Computed values

According to r2SCAN+rVV10, IrAlBr6 (C2) (at 300 K) has an ω at 50% κph accumulation (100 nm grains) of 44 cm-1 and an ω at 90% κph accumulation (100 nm grains) of 105 cm-1.
According to r²SCAN, SrBa2B6O12 (R-3c) (at 300 K) has an ω at 50% κph accumulation (100 nm grains) of 47 cm-1 and an ω at 90% κph accumulation (100 nm grains) of 112 cm-1.
According to r²SCAN, NiNaIO6 (P312) (at 600 K) has an ω at 50% κph accumulation (100 nm grains) of 96 cm-1 and an ω at 90% κph accumulation (100 nm grains) of 258 cm-1.
According to r2SCAN+rVV10, Ga2MnTeSe3 (P1) (at 300 K) has an ω at 50% κph accumulation (100 nm grains) of 43 cm-1 and an ω at 90% κph accumulation (100 nm grains) of 84 cm-1.
According to r²SCAN, SnMgCa (P-62m) (at 300 K) has an ω at 50% κph accumulation (100 nm grains) of 59 cm-1 and an ω at 90% κph accumulation (100 nm grains) of 110 cm-1.
According to r²SCAN, Ir2S3 (Pbcn) (at 600 K) has an ω at 50% κph accumulation (100 nm grains) of 92 cm-1 and an ω at 90% κph accumulation (100 nm grains) of 149 cm-1.
At the r²SCAN level, LaTiSbO6 (P312) (at 600 K) shows an ω at 50% κph accumulation (100 nm grains) of 72 cm-1 and an ω at 90% κph accumulation (100 nm grains) of 289 cm-1.
At the r²SCAN level, SrTb2S4 (Pnma) (at 300 K) shows an ω at 50% κph accumulation (100 nm grains) of 52 cm-1 and an ω at 90% κph accumulation (100 nm grains) of 119 cm-1.
According to r2SCAN+U, RhCrGeO6 (P4_2nm) (at 300 K) has an ω at 50% κph accumulation (100 nm grains) of 137 cm-1 and an ω at 90% κph accumulation (100 nm grains) of 264 cm-1.
At the r²SCAN level, PdSr4O6 (R-3c) (at 300 K) shows an ω at 50% κph accumulation (100 nm grains) of 80 cm-1 and an ω at 90% κph accumulation (100 nm grains) of 219 cm-1.
According to r2SCAN+U, MoScMgO4 (Imma) (at 600 K) has an ω at 50% κph accumulation (100 nm grains) of 97 cm-1 and an ω at 90% κph accumulation (100 nm grains) of 260 cm-1.
At the r²SCAN level, GdK2F5 (Pnma) (at 300 K) shows an ω at 50% κph accumulation (100 nm grains) of 46 cm-1 and an ω at 90% κph accumulation (100 nm grains) of 173 cm-1.
At the r²SCAN level, AlIn3O6 (R-3) (at 300 K) shows an ω at 50% κph accumulation (100 nm grains) of 78 cm-1 and an ω at 90% κph accumulation (100 nm grains) of 168 cm-1.
At the r2SCAN+rVV10 level, SnCaS2F (P4/nmm) (at 600 K) shows an ω at 50% κph accumulation (100 nm grains) of 100 cm-1 and an ω at 90% κph accumulation (100 nm grains) of 229 cm-1.
At the r2SCAN+rVV10 level, ThCaK2Se4 (P2/m) (at 600 K) shows an ω at 50% κph accumulation (100 nm grains) of 56 cm-1 and an ω at 90% κph accumulation (100 nm grains) of 117 cm-1.
According to r2SCAN+rVV10, NbS2Cl2 (C2/m) (at 600 K) has an ω at 50% κph accumulation (100 nm grains) of 60 cm-1 and an ω at 90% κph accumulation (100 nm grains) of 125 cm-1.